Calculated properties

r²SCAN predicts that Sr3In2Sn2 (Immm) has a volume of the unit cell (14 atoms) of 478.2 Å³. MACE-MPA-0 (machine-learned potential) gives Pd2Pt2SiGe3 (Pm) a conventional cell volume (8 atoms) of 129.6 Å³ and a volume per atom of 16.20 Å³.